Simulation summary

compound; symmetry; theory; result
orthorhombic ZrGaAl; Pnma; r2SCAN; "zirconium 4d occupation number per atom 3.2; zirconium 4d band centre (filled states only, Fermi level at zero) -2.05 eV; gallium 4s occupation number per atom 1.0; gallium 4s band centre (filled states only, Fermi level at zero) -7.56 eV; gallium 4p occupation number per atom 2.4; gallium 4p band centre (filled states only, Fermi level at zero) -3.46 eV"
monoclinic KPHSe3; C2/m; r2SCAN+rVV10; "potassium 3p occupation number per atom 6.0; K 3p-band center vs. VBM (occupied states) -13.52 eV; phosphorus 3p occupation number per atom 3.0; hydrogen 1s occupation number per atom 0.7; H 1s-band center vs. VBM (occupied states) -5.64 eV; selenium 4p occupation number per atom 4.5"
Rb2CrTe3O12; R-3m; r2SCAN; "tellurium 5p occupation number per atom 1.3; Te 5p-band center vs. VBM (occupied states) -6.66 eV; oxygen 2p occupation number per atom 5.0; O 2p-band center vs. VBM (occupied states) -3.36 eV"
Pd2AuSn2; P3m1; r2SCAN; "tin 5p occupation number per atom 2.6; tin 5p band centre (filled states only, Fermi level at zero) -3.64 eV"
Sr2PdCu3Sn4; P-4m2; r2SCAN; "palladium 4d occupation number per atom 9.4; palladium 4d band centre (filled states only, Fermi level at zero) -3.25 eV; copper 3d occupation number per atom 9.8; copper 3d band centre (filled states only, Fermi level at zero) -3.19 eV; tin 5s occupation number per atom 1.6; tin 5s band centre (filled states only, Fermi level at zero) -7.40 eV"
monoclinic BiIn3S6; P21/m; r2SCAN+rVV10; "bismuth 6s occupation number per atom 1.9; Bi 6s-band center vs. VBM (occupied states) -9.82 eV; bismuth 6p occupation number per atom 2.1; indium 5s occupation number per atom 0.9; In 5s-band center vs. VBM (occupied states) -5.82 eV; indium 5p occupation number per atom 1.5"
orthorhombic Na2PbSnS4; Pmn21; r2SCAN+rVV10; "lead 6s occupation number per atom 1.9; Pb 6s-band center vs. VBM (occupied states) -6.59 eV; lead 6p occupation number per atom 1.6; tin 5s occupation number per atom 1.2; Sn 5s-band center vs. VBM (occupied states) -7.91 eV; tin 5p occupation number per atom 2.0"
cubic SrPd3O4; Pm-3n; r2SCAN; "palladium 4d occupation number per atom 8.6; palladium 4d band centre (filled states only, Fermi level at zero) -2.91 eV; oxygen 2p occupation number per atom 5.0; oxygen 2p band centre (filled states only, Fermi level at zero) -4.42 eV"
cubic Cs2Sr2(CO3)3; I213; r2SCAN; "cesium 5p occupation number per atom 5.9; Cs 5p-band center vs. VBM (occupied states) -6.93 eV; carbon 2p occupation number per atom 1.4; C 2p-band center vs. VBM (occupied states) -5.66 eV; oxygen 2p occupation number per atom 4.9; O 2p-band center vs. VBM (occupied states) -2.76 eV"
Sr2Pb2EuCu3O8; P4/mmm; r2SCAN+U; "lead 6s occupation number per atom 1.8; Pb 6s-band center vs. VBM (occupied states) -6.65 eV; lead 6p occupation number per atom 1.2; Pb 6p-band center vs. VBM (occupied states) -3.23 eV; europium 5d occupation number per atom 1.2; Eu 5d-band center vs. VBM (occupied states) -3.75 eV"
rhombohedral Sr4Ag2Ga; R-3m; r2SCAN; "silver 4d occupation number per atom 9.9; silver 4d band centre (filled states only, Fermi level at zero) -4.80 eV; gallium 4s occupation number per atom 1.7; gallium 4s band centre (filled states only, Fermi level at zero) -5.51 eV; gallium 4p occupation number per atom 3.4; gallium 4p band centre (filled states only, Fermi level at zero) -0.83 eV"
monoclinic La2BeSiN; P21/m; r2SCAN; "lanthanum 5d occupation number per atom 1.8; lanthanum 5d band centre (filled states only, Fermi level at zero) -2.21 eV; lanthanum 4f occupation number per atom 0.2; lanthanum 4f band centre (filled states only, Fermi level at zero) -2.08 eV; silicon 3p occupation number per atom 3.0; silicon 3p band centre (filled states only, Fermi level at zero) -1.73 eV"
cubic HfNi4Au; F-43m; r2SCAN; "hafnium 5d occupation number per atom 3.2; hafnium 5d band centre (filled states only, Fermi level at zero) -3.04 eV; nickel 3d occupation number per atom 8.9; nickel 3d band centre (filled states only, Fermi level at zero) -1.93 eV; gold 5d occupation number per atom 9.6; gold 5d band centre (filled states only, Fermi level at zero) -5.24 eV"
triclinic Ni4CuZn7; P-1; r2SCAN; "nickel 3d occupation number per atom 9.1; nickel 3d band centre (filled states only, Fermi level at zero) -1.60 eV; copper 3d occupation number per atom 9.8; copper 3d band centre (filled states only, Fermi level at zero) -3.47 eV; zinc 3d occupation number per atom 10; zinc 3d band centre (filled states only, Fermi level at zero) -7.65 eV"
tetragonal TlInNpBr6; P42nm; r2SCAN+U; "neptunium 6d occupation number per atom 2.2; neptunium 5f occupation number per atom 3.8; Np 5f-band center vs. VBM (occupied states) -1.89 eV; bromine 4p occupation number per atom 5.3; Br 4p-band center vs. VBM (occupied states) -2.23 eV"
cubic K4TlNp3O12; Im-3m; r2SCAN+U; "neptunium 6d occupation number per atom 1.7; neptunium 6d band centre (filled states only, Fermi level at zero) -4.87 eV; neptunium 5f occupation number per atom 3.6; neptunium 5f band centre (filled states only, Fermi level at zero) -3.22 eV; oxygen 2p occupation number per atom 4.6; oxygen 2p band centre (filled states only, Fermi level at zero) -3.87 eV"
monoclinic NaAg2TcF8; P2/m; r2SCAN+rVV10; "silver 4d occupation number per atom 9.6; Ag 4d-band center vs. VBM (occupied states) -1.94 eV; technetium 4d occupation number per atom 4.5; Tc 4d-band center vs. VBM (occupied states) -3.79 eV; fluorine 2p occupation number per atom 5.6; F 2p-band center vs. VBM (occupied states) -4.44 eV"
monoclinic AcSbO4; P21/c; r2SCAN; "actinium 6d occupation number per atom 1.0; Ac 6d-band center vs. VBM (occupied states) -2.24 eV; actinium 5f occupation number per atom 0.4; Ac 5f-band center vs. VBM (occupied states) -1.80 eV; antimony 5s occupation number per atom 0.7; Sb 5s-band center vs. VBM (occupied states) -7.54 eV"
cubic Na3PTe4; I-43m; r2SCAN+rVV10; "phosphorus 3p occupation number per atom 3.2; phosphorus 3p band centre (filled states only, Fermi level at zero) -5.62 eV; tellurium 5s occupation number per atom 1.8; tellurium 5s band centre (filled states only, Fermi level at zero) -10.59 eV; tellurium 5p occupation number per atom 4.6; tellurium 5p band centre (filled states only, Fermi level at zero) -2.10 eV"
tetragonal Sc2CoRh; P4/mmm; r2SCAN; "scandium 3d occupation number per atom 1.9; scandium 3d band centre (filled states only, Fermi level at zero) -2.07 eV; cobalt 3d occupation number per atom 7.9; cobalt 3d band centre (filled states only, Fermi level at zero) -1.73 eV; rhodium 4d occupation number per atom 8.4; rhodium 4d band centre (filled states only, Fermi level at zero) -2.78 eV"
rhombohedral CaRh2PdGa4; R-3m; r2SCAN; "gallium 4p occupation number per atom 2.2; gallium 4p band centre (filled states only, Fermi level at zero) -3.51 eV"
monoclinic indium orthotantalate (InTaO4); C2/m; r2SCAN; "oxygen 2p occupation number per atom 4.9; O 2p-band center vs. VBM (occupied states) -2.15 eV"
tetragonal Ti2Co2RhIrSi2; P-4m2; r2SCAN; "iridium 5d occupation number per atom 8.0; iridium 5d band centre (filled states only, Fermi level at zero) -4.32 eV; silicon 3p occupation number per atom 3.2; silicon 3p band centre (filled states only, Fermi level at zero) -4.98 eV"
orthorhombic NbPdPt; Pmmm; r2SCAN; "niobium 4d occupation number per atom 4.1; niobium 4d band centre (filled states only, Fermi level at zero) -2.74 eV; palladium 4d occupation number per atom 9.2; palladium 4d band centre (filled states only, Fermi level at zero) -3.44 eV; platinum 5d occupation number per atom 8.9; platinum 5d band centre (filled states only, Fermi level at zero) -3.71 eV"